Computed values

SrCaCrReO₆ (space group F-43m, #216) / GGA-PBE (remark: doubtful; another spin order may be lower) / net magnetic moment 1.0 μB/formula unit